DFT results

Hf8Pd3Cu [P4/mmm]; DFT (r2SCAN); absorption cross section per unit volume of a small sphere in water from 400 to 700 nm: 13 μm²/μm³; absorption cross section per unit volume of a small sphere in water from 700 to 1350 nm: 5.0 μm²/μm³
Sr2Pt3Zn6 [P-62m]; DFT (r2SCAN); average Bader charge of Sr: 1.41 e; average Bader charge of Pt: -1.32 e; average Bader charge of Zn: 0.19 e
Cd5HgS4Se2 [P-3m1]; hybrid DFT (HSE06); enthalpy of formation: -0.52 eV atom⁻¹
Al2CS [I-42d], at 300 K; DFT (r2SCAN); 50% thermal conductivity accumulation frequency at 100 nm grain size: 174 1/cm; 90% thermal conductivity accumulation frequency at 100 nm grain size: 293 1/cm
In3Zn [Pm-3m]; PET-OMAD-S (machine-learned potential) (remark: without LO-TO splitting); highest optical phonon frequency at Γ: 128 1/cm
La2Te4O11 [C2/c]; DFT (r2SCAN); vib. free energy (50 K): 58 meV per atom; vib. free energy (100 K): 55 meV per atom; vib. free energy (200 K): 42 meV per atom; vib. free energy (298 K): 20 meV per atom; vib. free energy (600 K): -84 meV per atom; vib. free energy (1000 K): -277 meV per atom
NiInSn [F-43m]; DFT (r2SCAN); elastic shear modulus: 46.0 GPa; elastic modulus (E): 119 GPa; Poisson's ratio (μ): 0.29; crystal density: 8.27 g cm⁻³; bulk modulus −V(∂P/∂V): 96.3 GPa; elastic anisotropy index Aᵁ: 0.03
K2Na(NH2)3 [P42/m]; DFT (r2SCAN); ⟨V_Bader⟩(K): 21.0 Å^3; ⟨V_Bader⟩(Na): 9.2 Å^3; ⟨V_Bader⟩(N): 21.5 Å^3; ⟨V_Bader⟩(H): 5.7 Å^3